Computed values

compound, space group, case, theory, remark, result
Ge2WF8, P-1, -, r2SCAN+U+rVV10, -, bulk/shear modulus ratio 1.63; v_l 2.80 km/s; transverse wave speed c_T 1.62 km/s; Debye-averaged speed of sound 1.80 km/s; Debye temperature 218 K; theoretical minimum κ_L 0.56 W/(m K)
monoclinic Bi4FeAl7O18, "P2, no. 3", -, r2SCAN+U, -, conduction-band density-of-states effective mass 26 m_0; conduction band effective density of states N_c at 300 K 3.3e+21 cm^-3; energy separation to the next conduction band of the same spin 0.00 eV; hole effective mass 39 m_0; density of states effective mass of holes 15 m_0; hole effective density of states (Nv) at 300 K 1.5e+21 cm^-3
trigonal InCdVBr6, "P312, no. 149", -, DFT-PBEsol, -, lowest optical-branch frequency at the BZ center (negative for an imaginary mode) 24.44 1/cm
La4Co2Zn3, P2/m, -, DFT-r2SCAN, -, C44 30.3 GPa; C55 19.3 GPa; C66 24.0 GPa; C15 -1.3 GPa; C25 1.6 GPa; C35 -3.8 GPa
tetragonal FeHfSbO6, "P42nm, no. 102", -, r2SCAN+U, -, phonon free energy F_ph(50 K) 70 meV per atom; phonon free energy F_ph(100 K) 69 meV per atom; phonon free energy F_ph(200 K) 61 meV per atom; phonon free energy F_ph(298 K) 46 meV per atom; phonon free energy F_ph(600 K) -36 meV per atom; phonon free energy F_ph(1000 K) -199 meV per atom
lithium niobite (LiNbO2), -, F substituting for O, r2SCAN with HSE06 band edges, further charges may be stable, "reorganisation energy λ for hole capture by a centre of charge 0 0.64 eV; ⟨ħω⟩ (h⁺ capture, initial q = 0) 49 meV; lower bound on the Huang–Rhys factor S for hole capture in charge state 0 13.0"
YTi0.625V0.375O3, Pnma, random alloy, r2SCAN+U, -, E_form -3.5 eV/atom
β-LiGaO2, -, -, HSE06+D3, -, c33 168 GPa; c44 54.8 GPa; c66 54.6 GPa
monoclinic K5CaTaP4, "Cc, no. 9", -, r2SCAN+rVV10, -, nearest-neighbour bond length d(Ta–P) 2.39 angstrom; nearest-neighbour bond length d(Ca–P) 2.94 angstrom; nearest-neighbour bond length d(K–P) 3.15 angstrom
tetragonal YBiV2O8, "I-4m2, no. 119", at 300 K, DFT-r2SCAN, -, ω at 50% κ_ph accumulation (100 nm grains) 63 1/cm; ω at 90% κ_ph accumulation (100 nm grains) 299 1/cm
monoclinic Dy2MoO5, "C2/m, no. 12", -, DFT-r2SCAN, -, calculated density 7.89 g/cm³; decomposition energy (negative if stable) 21 meV per atom
tetragonal HfCuNi, "I4mm, no. 107", on the lattice of HfPdNi, DFT-PBEsol, -, electronic DOS in a window of about ±0.2 eV centered on the Fermi energy 0.417 states/eV per atom; average band velocity magnitude at E_F 4.717 10⁵ m/s; directionally averaged bare plasma frequency 4.302 eV; basal-plane Drude plasma energy ħω_p 4.532 eV; unscreened plasma frequency along c 3.802 eV; orientation-averaged ρλ product 13.75 10⁻¹⁶ Ω m²